| Formula | Symmetry | Functional | Remark | Result |
|---|---|---|---|---|
| tetragonal BiCr2 | I4/mmm | PBEsol | doubtful | unit cell volume (6 atoms) 99.30 Å³ |
| perovskite AlTi3C | - | r2SCAN | - | volume of the unit cell 72.35 Å³; number of atoms in the cell 5 |
| rhombohedral Al2YLaO6 | R32 | PBE | - | cell volume V (hexagonal axes) 323.8 Å³; number of formula units Z 3; volume per atom 10.79 Å³ |
| Y2RuCo | Fm-3m | SevenNet-l3i5 (machine-learned potential) | - | volume of the unit cell 311.7 Å³; number of atoms in the cell 16 |
| tetragonal WV4 | I4/m | PET-OMat-S (machine-learned potential) | - | cell volume V 139.8 Å³; number of atoms in the cell 10 |
| monoclinic InCd3Ba2 | Cm | r2SCAN+rVV10 | - | unit cell volume 377.3 Å³; number of formula units Z 2 |
| Nb8W | I4/mmm | PBEsol | - | cell volume 310.8 Å³; number of atoms in the cell 18 |
| Hf3Zr2O10 | R-3m | PBEsol | - | volume of the conventional unit cell (hexagonal axes) 479.2 Å³; number of formula units Z 3; volume per atom 10.65 Å³ |
| cubic SnCdLi2 | Fm-3m | revPBE | - | volume of the unit cell (Z = 4) 316.0 Å³ |
| orthorhombic HgNdCsPo3 | Cmcm | r2SCAN+rVV10 | - | unit cell volume (24 atoms) 956.2 Å³ |
| tetragonal Ta2Te | P4/nmm | r2SCAN+rVV10 | - | conventional cell volume (Z = 2) 129.2 Å³ |
| hexagonal elpasolite Cs2NaAlF6 | R-3m | r2SCAN+rVV10 | - | volume of the unit cell (hexagonal axes) 956.4 Å³; number of atoms in the cell 60; volume per atom 15.94 Å³ |
| trigonal Au4Zr12C9Sb6 | P-31m | r2SCAN | - | unit-cell volume 561.1 Å³; number of atoms in the cell 31 |
| trigonal Ge2Si | P3m1 | PBEsol | - | unit cell volume (Z = 2) 130.4 Å³ |
| tetragonal Zr3As | P42/n | r2SCAN | - | cell volume 664.6 Å³; number of atoms in the cell 32 |
| mitrofanovite Pt3Te4 | R-3m | PBE | - | unit cell volume (hexagonal axes) 517.5 Å³; number of formula units Z 3 |
| HfNb3 | Fm-3m | MACE-MPA-0 (machine-learned potential) | - | unit cell volume 307.9 Å³; number of formula units Z 4 |
| Hf4AuGeC2 | P-6m2 | PET-OMat-S (machine-learned potential) | - | conventional cell volume (8 atoms) 130.1 Å³ |
| CaY2O2 | I4/mmm | r2SCAN+rVV10 | - | unit cell volume (Z = 2) 260.5 Å³; volume per atom 26.05 Å³ |
| ZrO2 | P42/nmc | vdW-DF | - | volume of the unit cell (Z = 2) 71.91 Å³ |
| InGeSbI6 | P312 | r2SCAN | - | unit-cell volume (Z = 1) 387.1 Å³; volume per atom 43.01 Å³ |
| tetragonal Ru2MoTi | P4/mmm | AM05 | - | unit cell volume (4 atoms) 56.64 Å³; volume per atom 14.16 Å³ |
| orthorhombic GaKCs2P2 | Ibam | r2SCAN | - | unit cell volume (24 atoms) 786.0 Å³; volume per atom 32.75 Å³ |
| tetragonal Ga2Ba4NaB8O18Br3 | P42nm | r2SCAN | - | unit cell volume 1037 Å³; number of atoms in the cell 72 |